Computed values

With r²SCAN, we obtain for TaNiPd6 in I4/mmm a bare Drude plasma energy of 3.98 eV, a lowest of the three principal unscreened plasma energies of 3.68 eV, a lowest-energy plasmon of 8.70 eV, a Q_LSP (−ε′/ε″) at 633 nm of 0.27, a solar absorptivity of the opaque material of 35 % and a VLT (10 nm film) of 15 %. With r²SCAN, we obtain for TaRh₂Zn in I4/mmm a bare Drude plasma energy of 4.98 eV, a lowest of the three principal unscreened plasma energies of 2.52 eV, a lowest-energy plasmon of 11.25 eV, a solar absorptivity of the opaque material of 44 %, a VLT (10 nm film) of 18 % and a spectral width of the hyperbolic regime of 0.53 eV. Calculations on BaAg₃Sn₂ in C2/m with r²SCAN yield a bare Drude plasma energy of 3.67 eV, a lowest of the three principal unscreened plasma energies of 2.53 eV, a lowest-energy plasmon of 10.10 eV, a solar absorptivity of the opaque material of 46 %, a VLT (10 nm film) of 31 % and a spectral width of the hyperbolic regime of 0.00 eV. Calculations on BaPdIn6 in P4/mmm with r²SCAN yield a bare Drude plasma energy of 5.14 eV, a lowest of the three principal unscreened plasma energies of 3.45 eV, a lowest-energy plasmon of 11.01 eV, a Q_LSP (−ε′/ε″) at 633 nm of 0.11, a solar absorptivity of the opaque material of 36 % and a VLT (10 nm film) of 20 %.